Calculated properties

formula, space group, method, result
Sn₃SeTe₂, I4/mmm, r2SCAN meta-GGA, unit cell volume (Z = 2) 368.4 Å³
NpOs₂Si₂, I4/mmm, PET-OMat-S (machine-learned potential), unit cell volume (10 atoms) 168.3 Å³
BiSb3Te6, Cm, r²SCAN+D3(BJ), unit cell volume 673.9 Å³; number of formula units Z 2
Ge₃Si₅, P3m1, LAK, unit cell volume 173.4 Å³; number of formula units Z 1
NaLiBe₃O₄, I4₁/a, r2SCAN meta-GGA, unit cell volume 1132 Å³; number of formula units Z 16
La₃Mo₂N₆, I4/mmm, r2SCAN meta-GGA, unit cell volume (Z = 2) 320.1 Å³
Cs₂VF₆, Cmcm, r²SCAN+U, unit cell volume (Z = 4) 657.7 Å³
CsAuH₃, I4/mmm, optPBE-vdW, unit cell volume (20 atoms) 385.4 Å³
eta-AuSn₄, Ccce, r2SCAN meta-GGA, unit cell volume 510.7 Å³; number of atoms in the cell 20
BeMg₂Zn₂SeTe₄, Cm, DFT (PBEsol), unit cell volume 1102 Å³; number of atoms in the cell 40; volume per atom 27.56 Å³
Cu3Au-type Pt₃Pb, -, DFT (PBEsol), unit cell volume 67.30 Å³; number of formula units Z 1
Ba2CaScSb2, P-4m2, HISS, unit cell volume 211.5 Å³; number of formula units Z 1
MnPd₂Ga, Fm3̄m, MACE-MPA-0 (machine-learned potential), unit cell volume 239.3 Å³; number of formula units Z 4; volume per atom 14.96 Å³
Nb4Mo3Ir, Pmmm, MACE-MPA-0 (machine-learned potential), unit cell volume (Z = 1) 133.8 Å³
ordered Cd₀.₇₅Hg₀.₂₅S₀.₇₅Te₀.₂₅, P3m1, DFT (PBEsol), unit cell volume (8 atoms) 216.4 Å³; volume per atom 27.04 Å³
CSi₉, Imm2, PET-OMAD-S (machine-learned potential), unit cell volume (20 atoms) 352.9 Å³